At the r2SCAN with HSE06 band edges level, the Zr_Y defect in yttrium molybdenum oxide (Y2Mo4O15) [P21/c] (remark: further charges may be stable) shows a photoluminescence linewidth at 300 K for recombination of a valence-band hole with the defect in charge state 0 of 0.71 eV.
At the r2SCAN with HSE06 band edges level, the As_S defect in ZrP2S6 [P42/m] (crystallographic position 4j, x/a = 0.18, y/b = 0.84, z/c = 0) shows a photoluminescence linewidth at 300 K for recombination of a valence-band hole with the defect in charge state -1 of 0.37 eV.
According to r2SCAN, Ca3Ru2O7 [P2/c] has a spontaneous magnetization of 0.32 T and a spin polarization at the Fermi level of -100 %.
According to PBE, rock-salt NaCl [Fm-3m] has an electronic part of the relative permittivity (εel) of 2.48. In the lab, it shows an electronic permittivity of 2.2.
According to r2SCAN, AuGeAs [C2] has a C11 of 79.9 GPa, a C12 of 52.7 GPa, a C13 of 67.9 GPa, a C22 of 208 GPa, a C23 of 65.1 GPa and a C33 of 152 GPa.
At the HSE06 level, TiTeSe [P-3m1] (remark: doubtful: it includes the strain energy of another functional's geometry) shows an enthalpy of formation of -1.05 eV atom⁻¹.
At the HSE06 level, GeSc2Te4 [R-3m] shows a calculated bandgap energy of 1.23 eV.
According to r2SCAN, lanthanum bismuth oxide (La6BiO12) [R-3] has a Bi–O nearest-neighbor distance of 2.13 Å and a La–O nearest-neighbor distance of 2.36 Å.
According to r2SCAN, SrLaAg2 intermetallic [P4/mmm] has a magnitude of e²qQ/h at the La site of 1.79 MHz, a highest nuclear quadrupole resonance frequency of lanthanum of 0.383 MHz, an electric field gradient Vzz at Ag of -2.27 ×10²¹ V/m² and an EFG asymmetry parameter η at the Ag site of 0.00.
According to r2SCAN, K2TlPaF8 [I-4m2] has a m*_DOS (electrons) of 49 m_0, an electron effective density of states (Nc) at 300 K of 8.7e+21 per cm³, an energy of the next conduction band above the lowest one of 0.00 eV, a hole effective mass of 4.1 m_0, a density-of-states mass md* for holes of 6.7 m_0 and an effective valence band density of states (300 K) of 4.3e+20 per cm³.
At the r2SCAN+rVV10 level, Fm-3m NaCl (100) on an I-42d CdGeAs2 (100) substrate shows an interface separation energy of 0.232 J/m², a minimum distance across the interface d_min of 2.88 Å and an interface dipole (ID) of -0.301 eV.
According to r2SCAN+rVV10, Ga2Te3 [P21/c] has a conduction-band effective mass at 11° from the c axis of 0.86 m_0, a mn* at 11° to the bc-plane normal of 0.92 m_0 and an effective electron mass in the b direction of 1.5 m_0. As measured, Ga2Te3 (α, cubic, F-43m) has an electron mass of 0.39 m_e.